First-principles data

formula  space group  theory  HSE06 birefringence  n (HSE06)
GeSiO4  I-4  HSE06, on the structure from r2SCAN, of the electrons alone, at long wavelengths  0.008  1.519